DFT results

compound & symmetry & theory & calculated band gap [eV] \\
\hline
Cd2F2O & P-4m2 & rev-vdW-DF2 & 0.3 \\